{"formula": "Nb2Cr4Mo3", "sg": "P-3m1", "xc": "GGA-PBEsol", "unit cell volume [Å³]": 126.0, "number of formula units Z": 1}
{"formula": "tetragonal Sr3Sc2Li2O5Se2", "sg": "I4/mmm, no. 139", "xc": "r²SCAN+D3(BJ)", "unit-cell volume (28 atoms) [Å³]": 452.3, "volume per atom [Å³]": 16.15}
{"formula": "monoclinic GeP", "xc": "r²SCAN", "unit cell volume (24 atoms) [Å³]": 546.5, "volume per atom [Å³]": 22.77}
{"formula": "LaNi4Zn", "sg": "Cmmm", "xc": "SCAN+rVV10", "cell volume [Å³]": 170.0, "number of atoms in the cell": 12, "volume per atom [Å³]": 14.17}
{"formula": "cubic Gd2O3", "sg": "Ia-3, no. 206", "xc": "r²SCAN", "unit cell volume (80 atoms) [Å³]": 1260}
{"formula": "monoclinic ordered Ta0.5Nb0.5Bi", "sg": "Cm, no. 8", "xc": "LDA", "unit cell volume [Å³]": 348.7, "number of atoms in the cell": 16, "volume per atom [Å³]": 21.79}
{"formula": "orthorhombic SrCa2Sn", "sg": "Cmcm, no. 63", "xc": "r²SCAN", "conventional cell volume (16 atoms) [Å³]": 614.7, "volume per atom [Å³]": 38.42}
{"formula": "Ca2ZnAl6", "sg": "C2/m", "xc": "optPBE-vdW", "unit-cell volume [Å³]": 368.9, "number of formula units Z": 2, "volume per atom [Å³]": 20.49}
{"formula": "Cs4NiP2S8", "sg": "P-1", "xc": "r²SCAN+rVV10", "conventional cell volume [Å³]": 444.3, "number of formula units Z": 1}
{"formula": "tetragonal Cr3Mn3Zn2C2", "sg": "P4mm, no. 99", "xc": "r²SCAN+rVV10", "remark": "doubtful", "conventional cell volume [Å³]": 123.1, "number of formula units Z": 1}
{"formula": "LuVO3 perovskite", "xc": "HSE06", "cell volume V (20 atoms) [Å³]": 218.7}
{"formula": "Pb4SnTe5", "sg": "R-3m", "xc": "GGA-PBEsol", "conventional cell volume (hexagonal axes) [Å³]": 988.8, "number of formula units Z": 3, "volume per atom [Å³]": 32.96}